First-principles data

Within DFT (r2SCAN), BaCeMoN4 in No. 11 is found to have a hull distance of 39 meV atom⁻¹, a cohesion energy of 5.50 eV per atom and a density of 5.57 g cm⁻³. Within r2SCAN+U, Sc6NpO12 in No. 148 is found to have a hull distance of 0.0 meV atom⁻¹ and a density of 5.16 g cm⁻³. Within r2SCAN+rVV10, RbScSnBr6 in No. 149 is found to have a hull distance of 43 meV atom⁻¹, a cohesion energy of 3.51 eV per atom, a density of 3.68 g cm⁻³ and a formation energy with SOC of -1.568 eV per atom. Within r2SCAN+U, Li2Ni3RhO8 in No. 12 is found to have a hull distance of 16 meV atom⁻¹ and a density of 5.11 g cm⁻³. InGeTe3 in No. 148 was studied in r2SCAN+rVV10, where its hull distance equals 0.0 meV atom⁻¹, its cohesion energy equals 3.11 eV per atom, its density equals 5.95 g cm⁻³ and its formation energy with SOC equals -0.262 eV per atom. Within r2SCAN+rVV10, C9H10O4 in No. 2 is found to have a hull distance of 214 meV atom⁻¹, a cohesion energy of 4.90 eV per atom and a density of 1.55 g cm⁻³. Within DFT (r2SCAN), ZnInAlS4 in No. 82 is found to have a hull distance of 3 meV atom⁻¹, a cohesion energy of 3.77 eV per atom and a density of 3.50 g cm⁻³. K6Mn3Br14 in No. 143 was studied in r2SCAN+U+rVV10, where its hull distance equals 53 meV atom⁻¹ and its density equals 3.31 g cm⁻³. Within DFT (r2SCAN), LiCeF5 in No. 88 is found to have a hull distance of 0.0 meV atom⁻¹, a cohesion energy of 5.19 eV per atom and a density of 4.54 g cm⁻³.